DFT results

Crystal & Space group & Functional & Remark & Result \\
\hline
Ti$_{2}$Si$_{2}$O$_{7}$ & C2/m & r²SCAN+U & - & volume of the conventional unit cell 243.3 Å³; number of atoms in the cell 22 \\
SnSi$_{4}$C & P3m1 & MACE-MPA-0 (machine-learned potential) & doubtful: it relaxed to a cell whose proportions differ from the given one's by over 8% & unit cell volume (Z = 1) 110.7 Å³; volume per atom 18.44 Å³ \\
CaNbO$_{3}$(OH) & P2$_{1}$ & DFT (r2SCAN) & - & volume of the unit cell (14 atoms) 162.3 Å³ \\
ordered Sn$_{0.375}$Ge$_{0.25}$Si$_{0.375}$ & P3m1 & hybrid DFT (HSE06) & - & unit cell volume 207.7 Å³; number of atoms in the cell 8 \\
V$_{3}$As$_{2}$Se$_{3}$ & C2/m & r²SCAN+rVV10 & - & volume of the conventional unit cell (64 atoms) 1122 Å³ \\
Zr$_{6}$GaAl$_{5}$ & C2/m & PET-OMAD-S (machine-learned potential) & - & conventional cell volume (Z = 2) 447.7 Å³; volume per atom 18.65 Å³ \\
Ti$_{5}$N$_{4}$ & I4/m & GFN1-xTB (tight binding) & - & unit cell volume 183.4 Å³; number of formula units Z 2 \\
Cr2F5 & Fmmm & r²SCAN+U & - & unit cell volume (56 atoms) 843.4 Å³; volume per atom 15.06 Å³ \\
Ca3Mg3N4 & P3m1 & r²SCAN+rVV10 & - & volume of the conventional unit cell 142.8 Å³; number of atoms in the cell 10; volume per atom 14.28 Å³ \\
cubic MgZrF$_{6}$ & - & DFT (r2SCAN) & - & cell volume 505.3 Å³; number of formula units Z 4 \\
Sc$_{2}$ZrN$_{2}$ & Immm & DFT (r2SCAN) & - & cell volume V (10 atoms) 141.9 Å³ \\
Ag$_{2}$Cu$_{4}$AsPS$_{8}$ & Pm & DFT (r2SCAN) & - & conventional cell volume (16 atoms) 302.9 Å³ \\
Ga$_{3}$AlN$_{2}$P$_{2}$ & Cmm2 & PET-OMAD-S (machine-learned potential) & - & cell volume 243.3 Å³; number of formula units Z 2; volume per atom 15.21 Å³ \\
RbAlMo$_{2}$O$_{8}$ & P-3m1 & PBE0 & - & cell volume (Z = 1) 206.5 Å³ \\
CsCeS$_{2}$F & P2$_{1}$/m & r²SCAN+rVV10 & - & cell volume V 297.5 Å³; number of atoms in the cell 10 \\
Mg$_{2}$PtAg & Fm-3m & DFT (PBE) & - & cell volume V 273.1 Å³; number of formula units Z 4 \\